[SCAN+rVV10] Mg₂Pt₆C in Fm3̄m: unit cell volume = 505.1 Å³, number of formula units Z = 4
[r2SCAN] face-centered cubic titanium: cell volume (4 atoms) = 69.25 Å³, volume per atom = 17.31 Å³
[SevenNet-0 (machine-learned potential)] L12 Pt₃Ni in Pm3̄m: unit cell volume (4 atoms) = 58.25 Å³
[r2SCAN] PtPdPb in C2/m: volume of the conventional unit cell (12 atoms) = 221.0 Å³, volume per atom = 18.42 Å³
[r2SCAN] KTlSe₂ in R3̄m: cell volume V (hexagonal axes, Z = 3) = 347.9 Å³
[r2SCAN+U] Cs₂NiPu₃O₁₂ in P1̄: unit cell volume (Z = 1) = 308.9 Å³
[MACE-MPA-0 (machine-learned potential)] TiNb₂Ga₃ in Cmmm: unit cell volume (Z = 2) = 195.0 Å³
[r2SCAN] CuHgO2 in I41/a: volume of the conventional unit cell (Z = 8) = 412.8 Å³
[r2SCAN] Pd4AgAl5 in P4/mmm: unit cell volume = 145.7 Å³, number of atoms in the cell = 10, volume per atom = 14.57 Å³
[rev-vdW-DF2] boron arsenide in Fmm2: unit cell volume (Z = 4) = 150.5 Å³
[r2SCAN] Ag₆GeSO₈ in I4₁/amd: volume of the conventional unit cell (64 atoms) = 890.8 Å³
[PBE] Y₄NiSn₈ in Pmm2: unit cell volume (13 atoms) = 328.1 Å³, volume per atom = 25.24 Å³
[rev-vdW-DF2] PtSnMoS₆ in C2: cell volume V = 375.9 Å³, number of atoms in the cell = 18
[PBEsol] Be2SnGeBi4 in I-4: conventional cell volume = 462.8 Å³, number of formula units Z = 2
[r2SCAN] rock-salt gallium nitride in Fm3̄m: unit cell volume = 74.96 Å³, number of atoms in the cell = 8, volume per atom = 9.370 Å³
[r2SCAN-L] ThSiSe in I4/mmm: volume of the unit cell (12 atoms) = 284.2 Å³